1. FeGeS in #14: r²SCAN elastic constant (C44) 152 GPa, elastic constant (C55) 146 GPa, elastic constant (C66) 83.8 GPa, elastic constant (C15) 2.4 GPa, elastic constant (C25) -2.2 GPa, elastic constant (C35) 0.1 GPa